PuHgInSb (#47) / r²SCAN+rVV10 / principal EFG component Vzz at the In site 12.2 ×10²¹ V/m² / η of the EFG at In 0.44 / In quadrupolar coupling magnitude 228 MHz / highest NQR transition frequency for In 37.4 MHz / principal EFG component Vzz at the Sb site 34.5 ×10²¹ V/m² / η of the EFG at Sb 0.24